TiNiPd<sub>2</sub> (#123)
functional: DFT-PBEsol
cell volume (Z = 1): 53.79 Å³
volume per atom: 13.45 Å³

α-silver gallium oxide (#166)
functional: hybrid DFT (HSE06)
conventional cell volume (hexagonal axes, Z = 3): 144.4 Å³